Computed values

formula; symmetry; case; theory; remark; result
Y2Cu7Al; P-4m2; -; r²SCAN; -; ΔE_f -0.20 eV per atom
SrBi2ScO6; R3; -; r²SCAN; -; "O spin moment magnitude (with SOC) 0.13 μB; net spin magnetisation including spin-orbit coupling 0.97 μB per formula unit"
V6Si4O13F2; P-1; -; r2SCAN+rVV10; -; "mass density 3.90 g/cm^3; E_hull (compound itself excluded from the hull) 40 meV per atom; atomization energy per atom 6.25 eV per atom"
calcium pyrotantalate (Ca2Ta2O7); Fd-3m; at 300 K; r²SCAN; -; "cutoff frequency for 50% of the phonon heat transport 69 cm⁻¹; cutoff frequency for 90% of the phonon heat transport 247 cm⁻¹"
Mg8B5N10I; Imma; -; r²SCAN; -; "calculated minimum direct band gap 3.20 eV; calculated band gap with SOC 3.18 eV"
Tb2AuAl6Si4; R-3m; -; r²SCAN; -; "elastic stiffness constant C11 164 GPa; elastic stiffness constant C12 61.0 GPa; elastic stiffness constant C13 53.5 GPa; elastic stiffness constant C33 156 GPa; elastic stiffness constant C44 55.7 GPa; elastic stiffness constant C14 13.9 GPa"
GdCu2O4; C2/c; at 300 K; r²SCAN; -; "lattice component of thermal conductivity (κ_l) 14 W/(m·K); isotopically pure κ_ph 14 W/(m·K); lattice thermal conductivity κ_L for 100 nm grains 7.5 W/(m·K); phononic thermal diffusivity 4.9 mm²/s; heat capacity at constant volume (C_v) 2.93 MJ/(m³ K); anharmonic linewidth/frequency (heat-capacity-weighted, %) 0.97"
InAgZr; P-6m2; -; r²SCAN; -; "interband part of Im ε(ω) at a photon energy of 3 eV 10; interband part of Im ε(ω) at a photon energy of 5 eV 12"
TiIr3Zn2; Cmmm; 193Ir Mössbauer spectrum; r²SCAN; -; mean IS (vs. metallic Ir) -0.31 mm/s
NaTl2GaI4; P2/m; -; r2SCAN+rVV10; -; "effective mass of holes in the b direction 0.29 mₑ; effective hole mass along a direction tilted 18° from the c axis 0.33 mₑ; hole effective mass m_h* at 18° from the (100) normal 0.41 mₑ"
PdNaRbSb2; Cmcm; -; r2SCAN+rVV10; -; "unscreened Drude plasma energy 1.98 eV; lowest bare plasma energy over all polarisations 0.37 eV; energy of the lowest-lying plasmon 9.63 eV; solar absorptance of an opaque sample 55 %; light transmittance τ_v of a 10 nm layer 33 %; energy width ΔE of the hyperbolic window 0.26 eV"
BeCu2GeSe4; I-42m; -; r²SCAN; -; "absorption cross section per particle volume (C_abs/V) for a small sphere immersed in water, 400 to 700 nm 7.0 μm²/μm³; absorption cross section per particle volume (C_abs/V) for a small sphere immersed in water, 700 to 1350 nm 3.5 μm²/μm³"
PbLi2SiSe4; Cm; -; r²SCAN; -; energy separation between the two highest valence bands 0.19 eV
CuTlAsO4; C2/c; -; r²SCAN; -; "electron density-of-states effective mass 9.8 mₑ; effective conduction band density of states (300 K) 7.7e+20 cm^-3; energy offset of the next same-spin conduction band 0.00 eV; hole mass 4.4 mₑ; density-of-states mass m_d* for holes 7.8 mₑ; N_V (300 K) 5.4e+20 cm^-3"
CaMnSn; P4/nmm; (100) surface, ending in CaMnSn over CaMnSn; r²SCAN; -; magnetic moment within the atomic spheres of the uppermost Mn atoms 4.18 μB
Ru2FeTa3; Cmmm; -; r²SCAN; -; ΔE_f -0.30 eV per atom
La4SbTe3; I4/mmm; -; r2SCAN+rVV10; -; ρλ along the worst axis 21.0 ×10⁻¹⁶ Ω m²
KMgF3(100) (Pm-3m) on a WS2(0001) (P6_3/mmc) substrate; -; -; r2SCAN+rVV10 with HSE06 band edges; -; "VBO (KMgF3 relative to WS2) -3.89 eV; CBO (KMgF3 relative to WS2) 4.41 eV"
AgPt5; P-62m; -; SevenNet-l3i5 (machine-learned potential); -; bulk modulus B 144 GPa
Sn2Zn3PtNi; P6_3/mmc; -; r²SCAN; -; "modulus of elasticity in shear 47.1 GPa; Young's modulus 125 GPa; Poisson's ratio (μ) 0.32; mass density 9.57 g/cm^3; B 118 GPa; universal anisotropy index A^U 0.25"
CoMn3; P6_3/mmc; (0001) slab, 5.8 Å film; GGA-PBEsol; doubtful; work function φ 5.13 eV
RhAuCl4; C2/c; -; HSE; -; calculated E_g 3.14 eV
Ba2RuH6; Fm-3m; -; r²SCAN; -; "dE_g/dP 16.1 meV/GPa; calculated ∂E_g/∂(ln V) -0.72 eV; calculated hydrostatic deformation potential of the lowest direct gap (dE/d ln V) -1.53 eV; B 44.6 GPa"
Sn3Ba4O10; I4/mmm; -; r²SCAN; -; "electron eff. mass (ab plane) 0.28 mₑ; m_e* along c 0.74 mₑ"
SnSbBS4; P2_1; electrons; HSE06 with spin–orbit coupling; -; "Seebeck coefficient S at T = 900 K and doping concentration 1e+18 cm⁻³ -687 μV K⁻¹; Seebeck coefficient S at T = 900 K and doping concentration 1e+19 cm⁻³ -490 μV K⁻¹; Seebeck coefficient S at T = 900 K and doping concentration 1e+20 cm⁻³ -298 μV K⁻¹; Seebeck coefficient S at T = 900 K and doping concentration 1e+21 cm⁻³ -133 μV K⁻¹"
MgTi4(PO4)6; R-3; -; r²SCAN; -; "distance to the convex hull 0.0 meV per atom; atomization energy per atom 5.91 eV per atom; mass density 2.99 g/cm^3"
IrNa3O4; Cmmm; -; HSE; -; calculated minimum direct band gap 2.45 eV
Rb2Cs2OBr2; I4/mmm; -; DD-PBE0; -; "calculated widest DOS gap near the Fermi level E_F 3.779 eV; calculated HOMO-LUMO energy gap ΔE_HL 3.779 eV"
DyMo2SbO9; C2/c; -; r²SCAN; -; "shortest Mo–O distance 1.73 Å; shortest Sb–O distance 1.99 Å; shortest Dy–O distance 2.30 Å"
MoKCsSe4; P2_1/m; -; HSE; -; calculated E_g 1.76 eV
Pt4Zr2HfSb4; I-42m; holes; r2SCAN with spin–orbit coupling; The undoped crystal's own electrons and holes change the coefficient by 10 μV/K or more up to 10¹⁸ per cm³ at 900 K, and the second set's often at heavier doping and lower temperature too. Those values hang on the gap, and on giving electrons and holes the same relaxation time. HSE06 gives these bands a gap of 1.15 eV; maximum power factor per unit relaxation time (PF/τ) for Seebeck magnitudes ≥ 100 μV/K at 300 K 14 ×10¹⁰ W/(m K² s)
Mn3Ni2O8; C2/m; -; PBEsol+DMFT at 600 K; -; magnetic-ion contribution to the states at the poorer edge of that gap 39 %